Simulation summary

| crystal | symmetry | method | remark | formation energy [eV/atom] |
|---|---|---|---|---|
| MgMn2O(PO4)2 | Pnma | r2SCAN+U | - | -2.44 |
| K4In2S5 | P-1 | r2SCAN+rVV10 | - | -1.23 |
| C₁₈H₁₈CuN₈O₁₆ | P1̄ | r2SCAN+rVV10 | - | -0.24 |
| B₂Rh₃Y | P6/mmm | DFT-LDA | doubtful: it includes the strain energy of another functional's geometry | -0.72 |
| GaO₆TaTi | P4₂nm | r²SCAN | - | -2.88 |
| AgNZr₃ | Cmcm | r²SCAN | - | -0.89 |
| AlC₂Ta₂Zr | P6₃/mmc | r²SCAN | - | -0.74 |
| Ba₂CaMoO₆ | C2/m | GGA-PBEsol | - | -2.79 |
| NiGeTeO6 | P312 | r2SCAN+U | - | -1.43 |
| Ni₈PbSn₃Yb₄ | P4/mmm | TPSS | doubtful: it includes the strain energy of another functional's geometry | -0.20 |
| CoFe₆Ir | Cmmm | r²SCAN | - | -0.15 |
| CdCsKO₂ | C2/m | r2SCAN+rVV10 | - | -1.26 |
| Ca₃P₂Rh₂ | Pbcm | r²SCAN | - | -1.10 |
| C₇H₁₈Br₂N₄OPdS | P1̄ | r2SCAN+rVV10 | - | -0.20 |
| In2WO3 | R-3 | r²SCAN | - | -1.48 |
| Ag₃Mg₄Mo₆O₂₄ | P1̄ | r²SCAN | - | -2.10 |